fcc Pb by PBEsol -> unit cell volume (4 atoms) 120.2 Å³, volume per atom 30.05 Å³
Ti₅Bi₃ [P6₃/mcm] by PBEsol -> unit cell volume 317.8 Å³, number of formula units Z 2
SiI₃ [C2/m] by SevenNet-l3i5+D3(BJ) (machine-learned potential) -> unit cell volume (Z = 4) 646.6 Å³
SnCu3O4 [Pc] by MACE-MPA-0 (machine-learned potential) (remark: doubtful: it relaxed to a cell whose proportions differ from the given one's by over 8%) -> unit cell volume (Z = 2) 206.2 Å³